Task: estimate the PBE+D3 result for lithium bismuthate (LiBiO3) (R-3, No. 148).
Answer: unit cell volume (hexagonal axes) 385.4 Å³ and number of formula units Z 6